Computed values

r2SCAN+rVV10 run on Ag₂ZnSnTe₃S (space group Cm, No. 8), at 300 K finished: cubic-to-harmonic force ratio in percent at classical thermal displacements = 24, Γ_4ph as a percentage of Γ_total for heat-carrying phonons = 28, Wigner coherence term as a percentage of total κL = 10
r²SCAN run on BiBO₃ (space group P2₁/c, No. 14), at 600 K finished: cubic-to-harmonic force ratio in percent at classical thermal displacements = 20, Γ_4ph as a percentage of Γ_total for heat-carrying phonons = 25, Wigner coherence term as a percentage of total κL = 42
r²SCAN run on MgHfN₂ (space group Pnma, No. 62), at 300 K finished: cubic-to-harmonic force ratio in percent at classical thermal displacements = 13, Γ_4ph as a percentage of Γ_total for heat-carrying phonons = 3, Wigner coherence term as a percentage of total κL = 1
r²SCAN run on Y₂ScInS₆ (space group R3, No. 146), at 600 K finished: cubic-to-harmonic force ratio in percent at classical thermal displacements = 27, Γ_4ph as a percentage of Γ_total for heat-carrying phonons = 11, Wigner coherence term as a percentage of total κL = 24